Computed values

Compound, Symmetry, Functional, Result
orthorhombic Mg3 N4 W1, "Pmn2₁, orthorhombic", r2SCAN + SOC, valence-band spin splitting Δv 1 meV; spin-splitting energy ΔE (CB) 1 meV
Fr2LiBiBr6, Fm-3m, r2SCAN + SOC, valence-band spin splitting Δv 0.00 meV; linear-in-k valence-band spin-splitting parameter 0.00 eV Å; spin-splitting energy ΔE (CB) 0.00 meV; spin-splitting strength α in the conduction band 0.00 eV Å
NbICl3, Immm, r2SCAN + SOC, valence-band spin splitting Δv 0.00 meV; linear-in-k valence-band spin-splitting parameter 0.00 eV Å; spin-splitting energy ΔE (CB) 0.00 meV; spin-splitting strength α in the conduction band 0.00 eV Å
trigonal ordered Ba₀.₅Sr₀.₅SO₄, "P3̄m1, trigonal", r2SCAN + SOC, valence-band spin splitting Δv 0.00 meV; linear-in-k valence-band spin-splitting parameter 0.00 eV Å; spin-splitting energy ΔE (CB) 0.00 meV; spin-splitting strength α in the conduction band 0.00 eV Å
monoclinic C₁₄H₁₂BF₂NO₂, "Cc, monoclinic", r2SCAN + SOC, valence-band spin splitting Δv 0.00 meV; spin-splitting energy ΔE (CB) 0.00 meV
cubic Ag1 Br6 Fr2 Lu1, "Fm3̄m, cubic", r2SCAN + SOC, valence-band spin splitting Δv 0.00 meV; linear-in-k valence-band spin-splitting parameter 0.00 eV Å; spin-splitting energy ΔE (CB) 0.00 meV; spin-splitting strength α in the conduction band 0.00 eV Å
monoclinic Al1 Br3 H6 N2, "C2/m, monoclinic", r2SCAN + SOC, valence-band spin splitting Δv 0.00 meV; linear-in-k valence-band spin-splitting parameter 0.00 eV Å; spin-splitting energy ΔE (CB) 0.00 meV; spin-splitting strength α in the conduction band 0.00 eV Å
monoclinic Ag1 In1 O5 Se1, "C2/c, monoclinic", r2SCAN + SOC, valence-band spin splitting Δv 0.00 meV; linear-in-k valence-band spin-splitting parameter 0.00 eV Å; spin-splitting energy ΔE (CB) 0.00 meV; spin-splitting strength α in the conduction band 0.00 eV Å
orthorhombic Cs2 Pd3 Po4, "Fmmm, orthorhombic", r2SCAN + SOC, valence-band spin splitting Δv 0.00 meV; linear-in-k valence-band spin-splitting parameter 0.00 eV Å; spin-splitting energy ΔE (CB) 0.00 meV; spin-splitting strength α in the conduction band 0.00 eV Å
triclinic C₁₀H₁₀Br₂N₂O₃, "P1̄, triclinic", r2SCAN + SOC, valence-band spin splitting Δv 0.00 meV; linear-in-k valence-band spin-splitting parameter 0.00 eV Å; spin-splitting energy ΔE (CB) 0.00 meV; spin-splitting strength α in the conduction band 0.00 eV Å
monoclinic N7 P3 Sr3, "P2/c, monoclinic", r2SCAN + SOC, valence-band spin splitting Δv 0.00 meV; linear-in-k valence-band spin-splitting parameter 0.00 eV Å; spin-splitting energy ΔE (CB) 0.00 meV; spin-splitting strength α in the conduction band 0.00 eV Å
orthorhombic Ag5 Bi1 Se4, "Immm, orthorhombic", r2SCAN + SOC, valence-band spin splitting Δv 0.00 meV; linear-in-k valence-band spin-splitting parameter 0.00 eV Å; spin-splitting energy ΔE (CB) 0.00 meV; spin-splitting strength α in the conduction band 0.00 eV Å
Rb2PtAs2S6, P-3, r2SCAN + SOC, valence-band spin splitting Δv 0.00 meV; linear-in-k valence-band spin-splitting parameter 0.00 eV Å; spin-splitting energy ΔE (CB) 0.00 meV; spin-splitting strength α in the conduction band 0.00 eV Å
zeolite SSZ-24 (SiO₂), "P6/mcc, hexagonal", r2SCAN + SOC, valence-band spin splitting Δv 0.00 meV; linear-in-k valence-band spin-splitting parameter 0.00 eV Å; spin-splitting energy ΔE (CB) 0.00 meV; spin-splitting strength α in the conduction band 0.00 eV Å
Mg(IO3)2, P21, r2SCAN + SOC, valence-band spin splitting Δv 12 meV; spin-splitting energy ΔE (CB) 200 meV; spin-splitting strength α in the conduction band 1.0 eV Å
orthorhombic ordered Cs₀.₅Li₀.₅PO₃, "Fdd2, orthorhombic", r2SCAN + SOC, valence-band spin splitting Δv 1 meV; spin-splitting energy ΔE (CB) 0.00 meV
hexagonal Ca1 Mg2 O12 S3, "P6₃/m, hexagonal", r2SCAN + SOC, valence-band spin splitting Δv 0.00 meV; linear-in-k valence-band spin-splitting parameter 0.00 eV Å; spin-splitting energy ΔE (CB) 0.00 meV; spin-splitting strength α in the conduction band 0.00 eV Å
triclinic C₂₀H₂₄N₆NiO₄, "P1̄, triclinic", r2SCAN + SOC, valence-band spin splitting Δv 0.00 meV; linear-in-k valence-band spin-splitting parameter 0.00 eV Å; spin-splitting energy ΔE (CB) 0.00 meV; spin-splitting strength α in the conduction band 0.00 eV Å
CsInI4, P21/c, r2SCAN + SOC, valence-band spin splitting Δv 0.00 meV; linear-in-k valence-band spin-splitting parameter 0.00 eV Å; spin-splitting energy ΔE (CB) 0.00 meV; spin-splitting strength α in the conduction band 0.00 eV Å
PbS, P21/m, r2SCAN + SOC, valence-band spin splitting Δv 0.00 meV; linear-in-k valence-band spin-splitting parameter 0.00 eV Å; spin-splitting energy ΔE (CB) 0.00 meV; spin-splitting strength α in the conduction band 0.00 eV Å
KNaCdO2, C2/c, r2SCAN + SOC, valence-band spin splitting Δv 0.00 meV; linear-in-k valence-band spin-splitting parameter 0.00 eV Å; spin-splitting energy ΔE (CB) 0.00 meV; spin-splitting strength α in the conduction band 0.00 eV Å
orthorhombic Au1 Br1 S2, "C222₁, orthorhombic", r2SCAN + SOC, valence-band spin splitting Δv 0.00 meV; linear-in-k valence-band spin-splitting parameter 0.08 eV Å; spin-splitting energy ΔE (CB) 13 meV; spin-splitting strength α in the conduction band 0.32 eV Å
monoclinic Nb1 O4 Sn1, "Cm, monoclinic", r2SCAN + SOC, valence-band spin splitting Δv 4 meV; spin-splitting energy ΔE (CB) 0.00 meV; spin-splitting strength α in the conduction band 0.08 eV Å
C2H5N3O4S2, P212121, r2SCAN + SOC, valence-band spin splitting Δv 0.00 meV; spin-splitting energy ΔE (CB) 0.00 meV